First-principles data

According to r²SCAN, Au4TiLa2O2 (I4/mmm, no. 139) has a conventional cell volume of 323.8 Å³ and a number of atoms in the cell of 18. At the GGA-PBEsol level, TiZrN2 (R-3m, no. 166) shows a unit cell volume (hexagonal axes) of 126.6 Å³ and a number of formula units Z of 3. According to r²SCAN, LaY3C8 (Immm) has a cell volume V (24 atoms) of 354.4 Å³. According to LDA, YCuTl5 (P4/mmm) has a unit cell volume (7 atoms) of 165.7 Å³. At the TM level, Mg2ZrS3O (Cm) shows a unit cell volume of 285.2 Å³, a number of formula units Z of 2 and a volume per atom of 20.37 Å³. According to LDA, half-Heusler MnNiSb has a cell volume (Z = 4) of 189.4 Å³. According to r²SCAN, BeMgSe2 (I-42d, no. 122) has a cell volume V of 341.4 Å³ and a number of atoms in the cell of 16. At the LDA level, Ca6Se5 (C2/m, no. 12) shows a volume of the unit cell (Z = 2) of 581.2 Å³ and a volume per atom of 26.42 Å³. According to r²SCAN, CuAu3 (P4/mmm, no. 123) has a cell volume V of 64.11 Å³ and a number of atoms in the cell of 4. At the r²SCAN level, BeV2C2 (R-3m, no. 166) shows a unit cell volume (hexagonal axes) of 264.9 Å³ and a number of formula units Z of 6. At the r²SCAN level, Ti3Nb5S12 (P321) shows a cell volume V of 361.0 Å³, a number of formula units Z of 1 and a volume per atom of 18.05 Å³. At the rigid-ion Morse (force field) level, dimagnesium silicate (I-42d, no. 122) shows a unit-cell volume of 325.1 Å³ and a number of atoms in the cell of 28. At the GGA-PBEsol level, cadmium monoxide (Fm-3m, no. 225) shows a conventional cell volume of 104.3 Å³, a number of formula units Z of 4 and a volume per atom of 13.04 Å³. At the r2SCAN+rVV10 level, Ra2SbCl (R-3m) shows a unit cell volume (hexagonal axes, 12 atoms) of 506.6 Å³ and a volume per atom of 42.22 Å³. At the SOGGA11 level, InCu2 (Fd-3m, no. 227) shows a volume of the conventional unit cell of 385.5 Å³ and a number of atoms in the cell of 24. According to r2SCAN+rVV10, MnCd4Te4Se (I-4, no. 82) has a unit cell volume of 651.2 Å³, a number of atoms in the cell of 20 and a volume per atom of 32.56 Å³.